FeTaCl2F6 in P4/m; r2SCAN+U; unit cell volume: 263.8 Å³; number of atoms in the cell: 10; volume per atom: 26.38 Å³
BaCaSb in P4/nmm; LDA; unit cell volume: 204.9 Å³; number of formula units Z: 2
Cs2Ba2O3 in P21/c; r2SCAN+rVV10; conventional cell volume (Z = 2): 378.6 Å³
Li2MgSe2SiTe2 in P1, triclinic; r2SCAN+rVV10; volume of the unit cell: 214.1 Å³; number of formula units Z: 1
AgPo4Rb2Ta in C2, monoclinic; r2SCAN+rVV10; conventional cell volume: 632.5 Å³; number of formula units Z: 2
Cr2O8PdSr in P-3, trigonal; r2SCAN; cell volume: 174.2 Å³; number of formula units Z: 1
MgPPd in Pnma, orthorhombic; r2SCAN; volume of the conventional unit cell: 187.8 Å³; number of atoms in the cell: 12; volume per atom: 15.65 Å³
O4Ru2Sr in P-1, triclinic; r2SCAN; unit cell volume (Z = 2): 181.6 Å³